First-principles data

With Stillinger-Weber (force field), we obtain for Zn3HgTe4 [P63mc] a volume of the conventional unit cell of 474.0 Å³ and a number of atoms in the cell of 16.